DFT results

With r²SCAN, we obtain for SrMgAgIn2 (space group Imm2) (remark: metallic, and in good metals electrons carry most of the heat) a bulk over shear modulus of 2.57, a longitudinal sound speed of 3.53 km/s, a transverse sound speed of 1.79 km/s, a mean sound speed of 2.00 km/s, a Debye temperature of 200 K and a minimum lattice thermal conductivity of 0.45 W/(m K). With r²SCAN, we obtain for Cu4 Mg1 P3 (space group P4/mmm, tetragonal) a states at the Fermi level of 0.20 per eV per atom.